With r2SCAN+rVV10, we obtain for Rb2CuRhBr6 (P-3m1) a cell volume V (Z = 1) of 281.5 Å³.
With AM05, we obtain for Ca6ZrS8 (Fm-3m) a unit cell volume of 1418 Å³ and a number of formula units Z of 4.